Simulation summary

compound  space group  system  functional  remark  result
TiMoCN  Pmm2  -  DFT (PBEsol)  -  formation energy -0.65 eV per atom
Ba2AgSbO6  I4/m  -  r2SCAN meta-GGA  without LO-TO splitting  highest zone-center phonon frequency 679 cm⁻¹
CdVO3Cl  Pnma  -  r2SCAN meta-GGA  -  mean on site force constant (Cd) 111 N/m; mean on site force constant (V) 669 N/m; mean on site force constant (O) 252 N/m; mean on site force constant (Cl) 64 N/m
Sc3Au4Si2  C2/m  -  r2SCAN meta-GGA  -  reflectance (450 nm) 46 %; reflectance (550 nm) 50 %; reflectance (633 nm) 50 %; reflectance (650 nm) 50 %
Zr4Ti3  P63/m  -  r2SCAN meta-GGA  -  interband ε2 (3 eV) 15; interband ε2 (5 eV) 7.6
BaZnSi  P63/mmc  -  r2SCAN meta-GGA  -  nearest neighbours (Zn–Si) 2.51 Å; nearest neighbours (Ba–Zn) 3.52 Å
TaCuGa  Amm2  -  r2SCAN meta-GGA  -  states at the Fermi level per eV per atom of its element (Ta 5d) 0.67; states at the Fermi level per eV per atom of its element (Cu 3d) 0.13; states at the Fermi level per eV per atom of its element (Ga 4s) 0.019; states at the Fermi level per eV per atom of its element (Ga 4p) 0.096
Cr2ZrO8  P-3m1  p-type carriers  HSE06 + spin-orbit coupling  -  highest power factor over relaxation time (300 K) 27 ×10¹⁰ W/(m K² s); highest power factor over relaxation time (600 K) 35 ×10¹⁰ W/(m K² s); highest power factor over relaxation time (900 K) 37 ×10¹⁰ W/(m K² s)
RbNpNbO6  Imma  -  r2SCAN+U  -  energy above hull 34 meV/atom; density 5.53 g/cm³
ordered Hf0.5Zr0.5O2  Cmmm  oxygen 1s core state  HSE06 hybrid DFT  -  binding energy from the valence band top 526.64 eV
Au9Ga2Bi  P6/mmm  -  r2SCAN meta-GGA  -  resistivity times mean free path along worst axis 16.4 ×10⁻¹⁶ Ω m²
Li3BP2O8  P-1  electrons  r2SCAN + spin-orbit coupling  -  highest power factor over relaxation time (300 K) 3.3 ×10¹⁰ W/(m K² s); highest power factor over relaxation time (600 K) 9.1 ×10¹⁰ W/(m K² s); highest power factor over relaxation time (900 K) 16 ×10¹⁰ W/(m K² s)
BaIn2P2  P21/m  p-type carriers  r2SCAN + spin-orbit coupling  The undoped crystal's own electrons and holes change the coefficient by 10 μV/K or more up to 10¹⁹ per cm³ at 900 K, and the second set's often at heavier doping and lower temperature too. Those values hang on the gap, and on giving electrons and holes the same relaxation time. r2SCAN usually makes a gap too narrow. HSE06 gives these bands a gap of 0.96 eV  Seebeck coefficient at 900 K (doping 1e+18 per cm³) 104 μV/K; Seebeck coefficient at 900 K (doping 1e+19 per cm³) 407 μV/K; Seebeck coefficient at 900 K (doping 1e+20 per cm³) 233 μV/K; Seebeck coefficient at 900 K (doping 1e+21 per cm³) 68 μV/K
SrNi4O8  R-3m  -  r2SCAN+U  -  mean Bader charge (Sr) 1.70 e; mean Bader charge (Ni) 1.48 e; mean Bader charge (O) -0.95 e
Ni2Sn3  P63/mmc  (0001) slab, t_film = 6.2 Å  r2SCAN meta-GGA  -  calculated band gap 0.00 eV
Nb2VFe  P4/mmm  -  r2SCAN meta-GGA  -  density 8.04 g/cm³
ordered Mg0.75Cd0.25Se  P-43m  -  r2SCAN meta-GGA  -  net magnetic moment 0.00 μB per atom
KAu2O4  I41/a  -  r2SCAN meta-GGA  -  sizes of spin moments (with spin-orbit coupling, O) 0.16 μB; net spin moment (with spin-orbit coupling) 0.95 μB per formula unit
ScAsS  P3m1  spin-orbit: if heavy  r2SCAN meta-GGA  -  logarithmic mean energy of the phonons that couple in r2SCAN, with any correction for spin-orbit coupling 23.5 meV; product of λ and the phonons' mean square energy in r2SCAN, with any correction for spin-orbit coupling 170 meV²
Hf5Te  C2/m  -  DFT-LDA  doubtful: it includes the strain energy of another functional's geometry  formation energy -0.14 eV per atom
Mo2SiGe  Pmmm  -  r2SCAN meta-GGA  without LO-TO splitting  highest zone-center phonon frequency 347 cm⁻¹
Ba3Sc2O5Se  P4/mmm  -  r2SCAN shifted to the HSE06 gap  -  refractive index at 589 nm (across c) 2.17; refractive index at 589 nm (along c) 2.21
K4Y3SbSe8  R-3m  -  r2SCAN+rVV10  -  volume 28.6 Å³ per atom
lithium peroxide  P-62m  V_Li, Wyckoff position 3g (0.64, 0, 0.5)  r2SCAN with HSE06 band edges  further charges may be stable  zero phonon line (electron capture at charge 0) 2.37 eV; relaxation energy (electron capture at charge 0) 1.68 eV; mean phonon energy (electron capture at charge 0) 107 meV; lower bound on the Huang Rhys factor (electron capture at charge 0) 15.8; classical barrier to nonradiative capture (electron capture at charge 0) 0.07 eV